UPd4Sn (F-43m) | PBEsol+SOC (remark: doubtful) | total spin moment 0.00 μB per formula unit